crystal  space group  case  method  computed band gap [eV]
Sr3MnN3  #176  -0.5% (0001) biaxial strain  HSE06  0.0